crystal & symmetry & theory & remark & result \\
\hline
TiZn$_{2}$Ge & P4/mmm, #123 & SevenNet-0 (machine-learned potential) & - & cell volume 62.80 Å³; number of formula units Z 1 \\
MoZn$_{3}$Ga$_{3}$ & R$\bar{3}$m, #166 & DFT-r2SCAN & - & cell volume (hexagonal axes, Z = 3) 334.9 Å³ \\
sodium peroxide & P$\bar{6}$m2, #187 & SG4 & - & volume of the conventional unit cell 51.41 Å³; number of atoms in the cell 4 \\
PtPdTe$_{2}$Se$_{2}$ & Pm, #6 & PET-OMAD-S (machine-learned potential) & - & cell volume V 129.7 Å³; number of atoms in the cell 6; volume per atom 21.62 Å³ \\
BiPOS$_{2}$ & P4/nmm, #129 & vdW-DF2 & - & cell volume V (10 atoms) 206.8 Å³; volume per atom 20.68 Å³ \\
Sc$_{2}$HfGe$_{2}$ & P4/mbm, #127 & DFT-PBEsol & - & conventional cell volume 190.3 Å³; number of atoms in the cell 10; volume per atom 19.03 Å³ \\
inyoite (CaB$_{3}$O$_{3}$(OH)$_{5}$·4H$_{2}$O) & - & SCAN & it relaxed far from the starting structure & unit cell volume (116 atoms) 939.6 Å³; volume per atom 8.100 Å³ \\
CsNaCdTe2 & I-4m2 & r2SCAN-L & - & volume of the unit cell 363.5 Å³; number of atoms in the cell 10 \\
Ta$_{3}$Si & Cmcm, #63 & DFT-r2SCAN & - & unit cell volume 271.8 Å³; number of atoms in the cell 16 \\
W$_{3}$Ni$_{2}$ & C2/m, #12 & HISS & - & unit cell volume 134.7 Å³; number of atoms in the cell 10; volume per atom 13.47 Å³ \\
YCuSi & P6$_{3}$/mmc, #194 & DFT-r2SCAN & - & unit cell volume (Z = 2) 111.6 Å³ \\
Hf$_{4}$Mo & R$\bar{3}$m, #166 & DFT-PBEsol & - & volume of the conventional unit cell (hexagonal axes) 299.5 Å³; number of atoms in the cell 15 \\